YCoZn₄ (space group F4̄3m) by r2SCAN → imaginary part of the interband dielectric function at 0.5 eV 4.9, imaginary part of the interband dielectric function at 0.75 eV 26, imaginary part of the interband dielectric function at 1 eV 47, imaginary part of the interband dielectric function at 1.25 eV 49, imaginary part of the interband dielectric function at 1.5 eV 37, imaginary part of the interband dielectric function at 2 eV 30
CdSb₂O₄ (space group P4₂/mbc) by r2SCAN → magnetization M 0.00 μB/atom
Co₃Pt₂Ga₈ (space group Cmmm) by r2SCAN → second-order elastic constant C11 224 GPa, second-order elastic constant C12 110 GPa, second-order elastic constant C13 81.2 GPa, second-order elastic constant C22 192 GPa, second-order elastic constant C23 116 GPa, second-order elastic constant C33 240 GPa
CuInTeS (space group I2₁2₁2₁) by r2SCAN + SOC (remark: The undoped crystal's own electrons and holes change the coefficient by 10 μV/K or more up to 10¹⁸ per cm³ at 300 K, up to 10¹⁹ at 600 K and up to 10²⁰ at 900 K, and the second set's often at heavier doping and lower temperature too. Those values, of which some even have their sign reversed, hang on the gap, and on giving electrons and holes the same relaxation time. r2SCAN usually makes a gap too narrow. HSE06 gives these bands a gap of 0.71 eV) → intrinsic conductivity normalised by the relaxation time τ at 300 K 0.041 ×10¹⁸ per Ω m s, intrinsic conductivity normalised by the relaxation time τ at 600 K 0.48 ×10¹⁸ per Ω m s, intrinsic conductivity normalised by the relaxation time τ at 900 K 1.4 ×10¹⁸ per Ω m s
ScMgRh₄Ga₂ (space group P4/mmm) by r2SCAN → plasma energy 4.06 eV, r.m.s. Fermi speed 6.40 ×10⁵ m/s, figure of merit ρ_0λ 20.5 ×10⁻¹⁶ Ω m², minimum plasma energy ħω_p 4.03 eV, maximum Drude plasma frequency 4.12 eV, electrical resistivity times electron mean free path (ρ·λ) for transport along the best axis 19.8 ×10⁻¹⁶ Ω m²
silicon(001) contacted by nickel monoboride by r2SCAN → interfacial energy γ 0.40 J/m²
Ca2BiO2(AsO4) (space group Cmc21), neutral O vacancy, site 8b at 0.16 0.24 0.34, O-rich by r2SCAN → energy of formation with atoms fixed at their unrelaxed positions 3.74 eV, change in total magnetization 0.0 μB
Y₄ZnS₂ (space group Cmcm) by r2SCAN → average Bader volume per Y atom 19.2 Å^3, average Bader volume per Zn atom 38.0 Å^3, average Bader volume per S atom 27.2 Å^3
non-crystalline TaTiBaOx (Ta:Ti:Ba = 56:29:15) by r2SCAN+rVV10 (remark: a learned potential made the glass) → density ρ 6.427 g/cc, Young's modulus of elasticity 80.689 GPa, mean coordination of the cations 6.052, bond length averaged over all bonds 2.148 angstrom, energy of formation from the elements -3.176 eV atom⁻¹
RbVF₄·2H₂O(111̄) slab (space group C2/c), top layer Rb, then H by r2SCAN+U → site-projected magnetic moment of the outermost V atoms 1.50 μB
Sr4Mg3Al5 (space group P63/mmc) by r2SCAN → real part of the relative permittivity at 633 nm -9.5, ε_2 at 633 nm 20
Al₄GeO₈ (space group C2/m) by r2SCAN → second-order elastic constant C11 244 GPa, second-order elastic constant C12 134 GPa, second-order elastic constant C13 129 GPa, second-order elastic constant C22 446 GPa, second-order elastic constant C23 102 GPa, second-order elastic constant C33 387 GPa
Rb₂PBr₅ (space group I4mm) by r2SCAN+rVV10 → effective mass of electrons in the (001) plane 0.51 m0, effective mass of electrons along the crystallographic c axis 0.99 m0
Sr₃SiO₅ (space group P4/ncc), CB electrons by HSE06 + SOC → largest ratio of power factor to scattering time at 300 K 2.6 ×10¹⁰ W/(m K² s), largest ratio of power factor to scattering time at 600 K 8.1 ×10¹⁰ W/(m K² s), largest ratio of power factor to scattering time at 900 K 15 ×10¹⁰ W/(m K² s)
Pd₄Cu₄Au (space group I4/mmm) by r2SCAN → modulus of rigidity 50.9 GPa, Young's modulus of elasticity 139 GPa, Poisson's ratio ν 0.36, density ρ 11.7 g/cc, inverse volume compressibility 171 GPa, A^U 1.6
Ag₁₄AuIn (space group Amm2) by r2SCAN → average Ag Bader charge 0.00 e, average Au Bader charge -0.48 e, average In Bader charge 0.55 e
Mn3Cr3V2O16 (space group P1) by r2SCAN+U → average Mn Bader charge 1.98 e, average Cr Bader charge 1.95 e, average V Bader charge 2.37 e, average O Bader charge -1.03 e
Ge2SeS (space group P21/m), Ge vacancy, site 2e at 0.11 0.25 0.37 by r2SCAN+rVV10 with HSE06 band edges → transition level ε(-/0) measured from the VBM 0.15 eV, transition level ε(-/0) measured down from the CBM 1.39 eV, transition level ε(2-/-) measured from the VBM 0.22 eV, transition level ε(2-/-) measured down from the CBM 1.32 eV
Ti₄GaC₂O (space group P6̄m2) by HSE06 → electronic DOS in a window of about ±0.2 eV centered on the Fermi energy 0.277 states/eV per atom, G_VRH 145.6 GPa, VRH Young's modulus 348.4 GPa, C11 411.4 GPa, C12 84.17 GPa, C13 88.17 GPa
VHTe₂ (space group R3m) by r2SCAN+rVV10 → occupation n_3d per V atom 4.0, occupied V 3d band centre relative to the VBM -1.86 eV, occupation n_1s per H atom 1.1, occupied H 1s band centre relative to the VBM -5.38 eV, occupation n_5s per Te atom 1.9, occupied Te 5s band centre relative to the VBM -10.99 eV
C₁₇H₁₂BrClN₂O (space group P1̄) by r2SCAN+rVV10 shifted to the HSE06 gap → index of refraction at 589 nm along a principal axis tilted 36° from b 1.72, refractive index (589 nm, 27° from c) 1.82, index of refraction at 589 nm along a principal axis tilted 36° from a 2.16
Ce6SiO12 (space group R-3) by PBEsol → V/N 13.9 Å^3/atom
zinc-blende InP (space group F-43m), Hf on In's site by HSE06 → transition level ε(0/+) measured down from the CBM 0.00 eV
NbPt₉Ga₂ (space group P4/mmm) by r2SCAN → zz component of the Nb electric-field-gradient tensor in its principal axis system 1.21 ×10²¹ V/m², asymmetry parameter of the electric field gradient at Nb 0.00, Nb quadrupolar coupling constant C_Q (absolute value) 9.39 MHz, maximum niobium nuclear quadrupole resonance (NQR) frequency 1.57 MHz, zz component of the Ga electric-field-gradient tensor in its principal axis system 0.50 ×10²¹ V/m², asymmetry parameter of the electric field gradient at Ga 0.00